Within r²SCAN+rVV10, triclinic C₁₄H₁₂O₈S₄ (#2) is found to have an elastic constant (C11) of 33.2 GPa, an elastic constant (C12) of 13.0 GPa, an elastic constant (C13) of 9.8 GPa, an elastic constant (C22) of 17.0 GPa, an elastic constant (C23) of 7.6 GPa and an elastic constant (C33) of 25.5 GPa. Within r2SCAN, Ho2ZrS5 (Pnma) is found to have an elastic constant (C44) of 52.6 GPa, an elastic constant (C55) of 54.3 GPa and an elastic constant (C66) of 49.3 GPa. Within r2SCAN, trigonal TiTaN (#156) is found to have an elastic constant (C11) of 457 GPa, an elastic constant (C12) of 159 GPa, an elastic constant (C13) of 134 GPa, an elastic constant (C33) of 471 GPa, an elastic constant (C44) of 120 GPa and an elastic constant (C14) of -46.2 GPa. Within r2SCAN, CsZnBP2O8 (P-1) is found to have an elastic constant (C11) of 66.6 GPa, an elastic constant (C12) of 24.9 GPa, an elastic constant (C13) of 16.8 GPa, an elastic constant (C22) of 56.1 GPa, an elastic constant (C23) of 20.8 GPa and an elastic constant (C33) of 72.1 GPa. La5RuGe2 (Pbam) was studied in r2SCAN, where its elastic constant (C11) equals 66.1 GPa, its elastic constant (C12) equals 37.1 GPa, its elastic constant (C13) equals 36.8 GPa, its elastic constant (C22) equals 90.5 GPa, its elastic constant (C23) equals 43.2 GPa and its elastic constant (C33) equals 95.9 GPa. Within r2SCAN, Ag2GeS3 (Cmc21) is found to have an elastic constant (C44) of 12.2 GPa, an elastic constant (C55) of 14.2 GPa and an elastic constant (C66) of 13.6 GPa. Within r²SCAN+rVV10, C26H24Cd2N6O14 (P-1) is found to have an elastic constant (C11) of 31.6 GPa, an elastic constant (C12) of 10.8 GPa, an elastic constant (C13) of 13.3 GPa, an elastic constant (C22) of 35.1 GPa, an elastic constant (C23) of 7.8 GPa and an elastic constant (C33) of 13.9 GPa. Within r2SCAN, monoclinic Zr₄FeCoP₂ (#6) is found to have an elastic constant (C11) of 273 GPa, an elastic constant (C12) of 101 GPa, an elastic constant (C13) of 83.3 GPa, an elastic constant (C22) of 245 GPa, an elastic constant (C23) of 117 GPa and an elastic constant (C33) of 234 GPa.